With MACE-MPA-0 (machine-learned potential), we obtain for Ta2Co3Si (No. 194) a cell volume (Z = 2) of 153.3 Å³ and a volume per atom of 12.78 Å³.

Calculations on LaIr2B2N (I4/mmm) with SevenNet-0 (machine-learned potential) yield a unit cell volume of 157.8 Å³ and a number of formula units Z of 2.

With BEEF-vdW, we obtain for C15 CaAl2 a volume of the conventional unit cell (24 atoms) of 509.0 Å³.

With MACE-MPA-0+D3(BJ) (machine-learned potential), we obtain for Be3CdO4 (No. 38) a volume of the unit cell (16 atoms) of 152.8 Å³ and a volume per atom of 9.552 Å³.

With r²SCAN, we obtain for lithium hydroxide chloride (No. 62) a volume of the conventional unit cell of 294.2 Å³ and a number of formula units Z of 4.

Calculations on YPt5 (No. 191) with PET-OMat-S (machine-learned potential) yield a conventional cell volume (Z = 1) of 110.3 Å³.

With DFT-LDA, we obtain for LiYTe2 (No. 160) a cell volume V (hexagonal axes) of 411.1 Å³, a number of formula units Z of 3 and a volume per atom of 34.26 Å³.

Calculations on Na2PdC2 (No. 164) with r²SCAN+rVV10 yield a conventional cell volume (5 atoms) of 88.00 Å³.

Calculations on HfFeNiSi2 (No. 119) with MS-B86bl yield a unit cell volume (10 atoms) of 132.7 Å³.

With MACE-MPA-0 (machine-learned potential), we obtain for MnVN2 (No. 166) a unit-cell volume (hexagonal axes) of 100.3 Å³ and a number of atoms in the cell of 12.

With PET-OMat-S (machine-learned potential), we obtain for WTi3Si4 (No. 6) a volume of the conventional unit cell (8 atoms) of 117.1 Å³ and a volume per atom of 14.63 Å³.

With r²SCAN, we obtain for RhTaO4 (No. 65) a cell volume V (12 atoms) of 133.8 Å³.